Calculated properties

[HSE06] InTeSe (space group P21/c): theoretical bandgap = 1.35 eV
[r2SCAN] GaAl7N8 (space group Cm): aa component of the lattice thermal conductivity tensor at 300 K (BTE with r2SCAN force constants) = 124.89 W/(m·K), b-axis lattice thermal conductivity at 300 K from the Boltzmann transport equation with r2SCAN = 147.19 W/(m·K), lattice thermal conductivity along [001] at 300 K obtained by solving the BTE with r2SCAN force constants = 137.54 W/(m·K), phonon MFP at 50% of cumulative κL at 300 K from the Boltzmann transport equation with r2SCAN = 656.7 nm, r2SCAN-BTE orientationally averaged lattice thermal conductivity at 300 K in the isotopically pure limit = 142.86 W/(m·K), four-phonon scattering fraction for heat-carrying modes at 300 K from the Boltzmann transport equation with r2SCAN = 1.7 %
[r2SCAN+SOC] Zr4NbN5 (zirconium niobium nitride) (space group R-3m, rhombohedral), neutral niobium-on-zirconium antisite (site 1 of 2), 30-atom supercell, referenced to the pure elements (remark: doubtful: it includes the strain energy of another functional's geometry): E_f = 1.35 eV
[r2SCAN+rVV10] RbTlB2Cl8 (space group P-3, trigonal): Cl 3p electron count per atom (filled states) = 5.3, Cl 3p-band center vs. VBM (occupied states) = -1.61 eV
[HSE06+SOC] InP/In0.9375Al0.0625As on InP(001): CBO (second layer − the first layer) = -0.383 eV, VBO (first layer − the second layer) = -0.537 eV, theoretical band gap of the first layer = 1.384 eV, theoretical band gap of the second layer = 0.465 eV
[PBEsol] IrIn2BiO8 (space group Cmmm): atomic volume = 12.8 Å3/atom
[r2SCAN+rVV10] CaErAgTe3 (calcium erbium silver telluride) (space group P21/m, monoclinic): heat of formation = -1.34 eV per atom
[MACE-MPA-0 (machine-learned potential)] TiW8 intermetallic (space group I4/mmm, tetragonal): VRH shear modulus G = 135.9 GPa, polycrystalline Young's modulus (Hill) = 358.9 GPa, C11 = 535.4 GPa, C12 = 230.9 GPa, C13 = 229.5 GPa, C33 = 550.0 GPa
[PBEsol] Fe3Pt4Ni2 intermetallic (space group C2/m, monoclinic): heat of formation = -0.17 eV per atom
[r2SCAN+rVV10] Hf4NiSi (hafnium nickel silicide) (space group P4/mcc, tetragonal), neutral hafnium-on-nickel antisite, 24-atom supercell, referenced to the pure elements (remark: doubtful: it includes the strain energy of another functional's geometry): E_f = 2.29 eV
[r2SCAN] Mn3Co2 intermetallic (space group R-3m, rhombohedral): shear modulus G = 79.0 GPa, Young's modulus of elasticity = 195 GPa, Poisson's ratio (μ) = 0.24, ρ = 7.61 g/cc, hydrostatic bulk modulus = 123 GPa, universal anisotropy index A^U = 1.7
[r2SCAN+SOC] ZnGaAsS (space group R3m, rhombohedral), hole transport: Seebeck coefficient (1e+18 cm⁻³ doping, 900 K) = 602 uV/K, Seebeck coefficient (1e+19 cm⁻³ doping, 900 K) = 406 uV/K, Seebeck coefficient (1e+20 cm⁻³ doping, 900 K) = 229 uV/K, Seebeck coefficient (1e+21 cm⁻³ doping, 900 K) = 91 uV/K